rhombohedral LaAlO3 in R-3c, N on O's site by r²SCAN with HSE06 band edges (remark: further charges may be stable) => ZPL (e⁻ capture at q = 0) 3.27 eV, Franck-Condon shift dFC for capture of an electron by a center of charge 0 0.99 eV, mean phonon energy ħω for electron capture at q = 0 62 meV, Huang–Rhys factor (lower bound) for electron capture in the 0 charge state 16.0, classical energy barrier to non-radiative electron capture by the defect in charge state 0 1.31 eV, vertical emission energy for radiative electron capture by the 0 state 2.28 eV
lanthanum copper oxyselenide in #129 by r2SCAN => centre wavenumber of the strongest Raman band 96 cm-1, % of total integrated Raman intensity in the dominant peak 35, Raman scattering efficiency S of the strongest mode 680 ×10⁻⁹ per cm per sr, total Raman scattering efficiency S 2000 ×10⁻⁹ per cm per sr, isotropic average of the electronic dielectric tensor 7.14
Sc12Ni6Pt in Im-3 by r2SCAN => calculated electronic band gap 0.00 eV
Ga₃Si₄S₃ in #164 by r²SCAN+rVV10 => total magnetic moment per atom 0.00 μB per atom
lanthanum rhodium germanide La₂Rh₃Ge in #166 by r2SCAN => unscreened Drude ħω_p 4.40 eV, lowest bare plasma energy over all polarisations 3.95 eV, lowest plasmon energy 12.71 eV, quasi-static Q_LSPR (−ε1/ε2) at 633 nm 0.00, solar-weighted absorptance of an optically thick sample 43 %, visible light transmission (VLT) through a 10 nm film 23 %
Sc₂TeSe₂ in #71 by r2SCAN => total magnetic moment per atom 0.00 μB per atom
terbium tungsten carbide TbWC₂ in #62 by r2SCAN => C11 401 GPa, C12 140 GPa, C13 143 GPa, C22 311 GPa, C23 155 GPa, C33 383 GPa
V-Ni-Al compound VNi₁₅Al₄ in #123 by r2SCAN => mean Bader atomic volume of vanadium 8.9 Å3, mean Bader atomic volume of nickel 12.6 Å3, mean Bader atomic volume of aluminum 5.0 Å3